Al₄CuLaGe₂ in R3̄m was studied in DFT-r2SCAN (remark: metallic, and in good metals electrons carry most of the heat), where its bulk/shear modulus ratio equals 1.47, its longitudinal wave velocity equals 5.87 km s⁻¹, its S-wave velocity VS equals 3.50 km s⁻¹, its average elastic wave velocity vm equals 3.88 km s⁻¹, its ΘD equals 427 K and its minimal lattice thermal conductivity (k_min) equals 0.98 W/m·K.
Within DFT-r2SCAN, PuCu₂Tl₂S₄ in C2/m is found to have a distance between the nearest copper and sulfur atoms of 2.31 Å, a distance between the nearest plutonium and sulfur atoms of 2.70 Å and a distance between the nearest thallium and sulfur atoms of 3.20 Å.
TcBaLi₂Cl₈ in P1̄ was studied in r2SCAN+rVV10, where its hole effective mass at 3 degrees from the crystallographic a direction equals 1.8 m0, its effective hole mass along a direction 3 degrees from the crystallographic b axis equals 9.5 m0 and its hole effective mass at 2 degrees from the direction perpendicular to the ab plane equals 32 m0.
Within DFT-r2SCAN, NaLuMg6S8 in P-3m1 (temperature: 300) is found to have a phonon thermal conductivity κph in the direction where it is highest, from the Boltzmann equation with r2SCAN at 300 K of 12.09 W/m·K, a directionally averaged lattice thermal conductivity κl at 300 K for a monoisotopic composition (Peierls–Boltzmann equation, r2SCAN) of 9.01 W/m·K, a four-phonon scattering fraction for heat-carrying modes at 300 K from the Boltzmann transport equation with r2SCAN of 12.6 %, a MFP below which phonons contribute 50% of κ_lat at 300 K (r²SCAN, BTE) of 28.0 nm, a BTE-calculated LTC along the a axis at 300 K using r2SCAN of 12.09 W/m·K and a κph(300 K) parallel to b from the Peierls–Boltzmann equation at the r²SCAN level of 12.09 W/m·K.
Within DFT-PBEsol, RbAsS₃ in Immm is found to have a conduction-band effective mass of 0.71 m0.
Within r2SCAN shifted to the HSE06 gap, Cs2SnF4 in Cmcm is found to have a calculated absorption threshold measured from the band-gap energy of 0.03 eV, a direct absorption edge (α = 10 μm⁻¹) of 2.76 eV, a direct-transition absorption coefficient α(589 nm) of 0.00 per μm and a η_max of an ideal 0.5 μm thick solar cell (direct transitions only) of 8.0 %.
CsCl₂ in I4/mmm (uniaxial [100] strain of -0.5%) was studied in DFT-r2SCAN, where its softest optical mode frequency at q = 0 (negative if unstable) equals 20.89 cm⁻¹, its average high-frequency dielectric constant equals 2.972 and its directionally averaged long-wavelength refractive index equals 1.724.
Within DFT-r2SCAN, Cu₃Ba₂O₄Br₂ in I4/mmm is found to have a ΔHf of -1.7 eV/atom.
InCuSiTe₄ in I4̄ was studied in r2SCAN+rVV10, where its net magnetization equals 0.0 μ_B/atom.
Within PBEsol+SOC, spinel CuGa2O4 in Fd-3m is found to have a calculated electronic band gap of 0.0 eV. Measurements on CuGa2O4 (amorphous) find an optical gap of 3.59 eV (film, as-deposited by RF sputtering, not crystallized, Tauc plot).
InAlN2 in Pna21 was studied in DFT-r2SCAN, where its ε∞ (r2SCAN) equals 5.46.
Within DFT-HSE06, RbCO₃ in R3̄c (keeping the CsCO₃ lattice) is found to have a softest optical mode frequency at q = 0 (negative if unstable) of 44.53 cm⁻¹.
Within r2SCAN+rVV10, Co(0001) on Sr-ended SrSnO3(010) (orthorhombic perovskite structure) is found to have an interface spacing of 2.48 Å.
CrLi₃H₆ in R3̄c was studied in DFT-r2SCAN, where its volume equals 9 Å3/atom.
Within DFT-r2SCAN, FeTi₆Te₂ in P6̄2m is found to have a distance between the nearest titanium and iron atoms of 2.45 Å and a distance between the nearest titanium and tellurium atoms of 2.81 Å.
Within Boltzmann equation in r2SCAN, Al₂MgGeN₄ in I4̄2m is found to have a r2SCAN BTE coherent share of κ_lat at 300 K of 0.18 %, a max/min LTC anisotropy at 300 K (DFT-r2SCAN + BTE) of 1.04, a lowest directional κL at 300 K (r2SCAN) of 90.0 W/m·K, a mean relative phonon linewidth at 300 K (BTE, r2SCAN) of 0.25 % and a BTE-calculated mean phonon thermal conductivity κph at 300 K using the r²SCAN functional of 92.38 W/m·K.